Calculated properties

Q: What does r2SCAN give for Cs3CuSiSe4 (Cm)?
A: The volume of the unit cell is 638.1 Å³, the number of atoms in the cell is 18 and the volume per atom is 35.45 Å³.

Task: estimate the PBEsol result for GaCoRuTa (P-42m).
Answer: volume of the unit cell (16 atoms) 218.0 Å³ and volume per atom 13.62 Å³

Task: estimate the r2SCAN result for Ta2Hf4Sc2C7 (P-3m1).
Answer: volume of the unit cell (Z = 1) 195.0 Å³

Task: estimate the vdW-DF2 result for MoTiSiC3 (P3m1).
Answer: volume of the unit cell 77.03 Å³, number of atoms in the cell 6 and volume per atom 12.84 Å³

Q: What does r2SCAN give for ordered Ta0.25Nb0.75Mo2 (Immm)?
A: The volume of the unit cell (24 atoms) is 392.4 Å³.

Task: estimate the MACE-MPA-0 (machine-learned potential) result for VWO5 (I4mm).
Answer: volume of the unit cell (14 atoms) 244.5 Å³ and volume per atom 17.46 Å³

Q: What does MEAM (force field) give for Mn4Ni5 (I4/mmm) (remark: not the ground state)?
A: The volume of the unit cell is 209.0 Å³ and the number of formula units Z is 2.

Task: estimate the r2SCAN+rVV10 result for NiMoTiHf (F-43m).
Answer: volume of the unit cell 247.9 Å³ and number of atoms in the cell 16